Task: estimate the r2SCAN result for Mg7In4 intermetallic (P-6m2).
Answer: stiffness matrix element C11 85.0 GPa, stiffness matrix element C12 28.0 GPa, stiffness matrix element C13 28.9 GPa, stiffness matrix element C33 66.8 GPa and stiffness matrix element C44 19.6 GPa

Task: estimate the PBEsol result for GePtO4 (Cmmm).
Answer: frequency of the lowest Γ-point optical mode (negative values denote imaginary frequencies) -87.74 cm^-1